First-principles data

compound	symmetry	theory	unit cell volume [Å³]	number of atoms in the cell
K4Sb3	Cmcm	DFT-PBE	1162	28